Simulation summary

formula  space group  functional  result
Ruddlesden-Popper dibarium stannate  #139  r2SCAN meta-GGA  cell volume V 230.6 Å³; number of atoms in the cell 14; volume per atom 16.47 Å³
InGaO<sub>3</sub>  #15  SevenNet-l3i5 (machine-learned potential)  volume of the unit cell 512.8 Å³; number of formula units Z 8